Q: What does DFT-r2SCAN give for Cu2GaS3 (Imm2)?
A: The elastic modulus c44 is 47.3 GPa, the elastic modulus c55 is 45.1 GPa and the elastic modulus c66 is 18.5 GPa.